| Crystal | Symmetry | Functional | Result |
|---|---|---|---|
| PtRuNiSi3 | #6 | r2SCAN | volume 13.0 Å³/atom |
| NaNiHP2O7 | #2 | r2SCAN+U | O 2p electron count per atom (filled states) 5.1; occupied O 2p band centre relative to the VBM -3.08 eV |